rhombohedral Be2NH (#166)
functional: diffusion Monte Carlo on cohesion (with LDA's fixed nodes)
cohesive energy E_coh from diffusion quantum Monte Carlo: 4.24 eV atom⁻¹